DFT results

We ran r2SCAN meta-GGA on Ni₄MoNbSi₆ (space group Pm, no. 6) (remark: doubtful: the cell and its end members may not have kept one structure) and found that its mixing enthalpy with respect to R3m MoNi₂Si₃ and R3m NbNi₂Si₃ is -3.110 meV atom⁻¹.